We ran r²SCAN+SOC on Ta8Cd (space group I4/mmm) and found that its volume of the conventional unit cell (Z = 2) is 328.3 Å³.
We ran DFT-HSE06 on Ag2AuTeSe3Br (space group Cm) and found that its cell volume V (Z = 2) is 459.9 Å³.